## AlPd<sub>6</sub>Ta in P4/mmm
PET-OMat-S (machine-learned potential) results
unit cell volume (8 atoms): 121.8 Å³

## VLi<sub>2</sub>S<sub>2</sub> in Fmm2
SevenNet-l3i5 (machine-learned potential) results
cell volume V (Z = 8): 713.4 Å³
volume per atom: 17.84 Å³

## CuPt-ordered InAlP2 in R3m
PBEsol results
unit cell volume (hexagonal axes): 273.7 Å³
number of formula units Z: 3
volume per atom: 22.81 Å³

## ZnRhIrTa in I-4m2
PET-OMat-S (machine-learned potential) results
cell volume: 120.1 Å³
number of atoms in the cell: 8

## HfCaO<sub>3</sub> in R-3
HSE06 results
unit cell volume (hexagonal axes, Z = 6): 403.9 Å³
volume per atom: 13.46 Å³

## ordered AlP<sub>0.6</sub>As<sub>0.4</sub> in I-4m2
PET-OMAD-S (machine-learned potential) results
cell volume V: 427.9 Å³
number of atoms in the cell: 20
volume per atom: 21.39 Å³

## ordered Sn<sub>0.5</sub>Si<sub>0.5</sub>O<sub>2</sub> in P222<sub>1</sub>
MACE-MPA-0 (machine-learned potential) results
volume of the unit cell: 223.9 Å³
number of atoms in the cell: 12

## AuAgPt<sub>2</sub>Mg<sub>4</sub> in R-3m
r²SCAN results
unit cell volume (hexagonal axes, Z = 3): 395.8 Å³
volume per atom: 16.49 Å³

## CdCuCsS<sub>2</sub> in I-4m2
r2SCAN+rVV10 results
conventional cell volume (Z = 2): 241.2 Å³
volume per atom: 24.12 Å³

## Al<sub>2</sub>Ag<sub>2</sub>SeS<sub>3</sub> in C2
rMS-RPBEl results
volume of the unit cell (16 atoms): 359.9 Å³
volume per atom: 22.49 Å³

## Ca<sub>8</sub>Sr<sub>4</sub>Ba in C2/m
PBEsol results
volume of the unit cell: 1177 Å³
number of formula units Z: 2
volume per atom: 45.26 Å³

## Cu<sub>2</sub>CoAl<sub>2</sub> in Fmmm
MACE-MPA-0 (machine-learned potential) results
cell volume V (Z = 4): 243.7 Å³